LiH in Fm-3m
functional: TPSS
unit-cell volume (Z = 4): 60.33 Å³

Ba2SnTiO6 in Amm2
functional: PET-OMat-S (machine-learned potential)
unit-cell volume (20 atoms): 283.9 Å³
volume per atom: 14.20 Å³

VNbZrN$_{3}$ in Cm
functional: PBEsol
unit-cell volume: 125.0 Å³
number of atoms in the cell: 12

AlB7N8 in Cmm2
functional: GFN1-xTB (tight binding)
unit-cell volume: 326.7 Å³
number of atoms in the cell: 32
volume per atom: 10.21 Å³

CaBaLi$_{2}$H$_{6}$ in I$\bar{4}$2m
functional: r2SCAN
unit-cell volume: 228.2 Å³
number of formula units Z: 2

AuTmS$_{2}$ in R$\bar{3}$m
functional: r2SCAN
unit-cell volume (hexagonal axes): 306.4 Å³
number of atoms in the cell: 12

SmRu$_{2}$B$_{2}$ in Fddd
functional: r2SCAN
unit-cell volume: 582.8 Å³
number of atoms in the cell: 40

beta-Cu$_{2}$BaS$_{2}$
functional: MACE-MPA-0 (machine-learned potential)
unit-cell volume (Z = 2): 197.7 Å³

CdTaHf in P4/nmm
functional: GAM
unit-cell volume (Z = 2): 125.6 Å³
volume per atom: 20.94 Å³

Sc3GaO6 in Pna21
functional: HSE06
unit-cell volume (40 atoms): 473.2 Å³

In$_{3}$MoNb$_{2}$Hf$_{6}$ in Cmmm
functional: PET-OMat-S (machine-learned potential)
unit-cell volume: 499.3 Å³
number of formula units Z: 2

CuSc$_{3}$S$_{3}$Te$_{2}$ in P$\bar{6}$2m
functional: PBE
unit-cell volume (9 atoms): 298.9 Å³

Zr$_{3}$S$_{5}$Te in P3m1
functional: BEEF-vdW
unit-cell volume (Z = 1): 234.4 Å³
volume per atom: 26.05 Å³

Au$_{3}$NiCa$_{4}$ in Pmm2
functional: PET-OMat-S (machine-learned potential)
unit-cell volume: 199.0 Å³
number of formula units Z: 1

BSnN2Cl in I-4m2
functional: PBEsol
unit-cell volume: 133.8 Å³
number of formula units Z: 2
volume per atom: 13.38 Å³

PbS2O7 in C2/c
functional: PBE
unit-cell volume (40 atoms): 764.0 Å³